rhombohedral CdInPS [R3m], Sn_In by DD-RSH-CAM => charge-state transition level (+/0) referenced to the VBM 1.77 eV, charge-state transition level (+/0) under the CBM 0.01 eV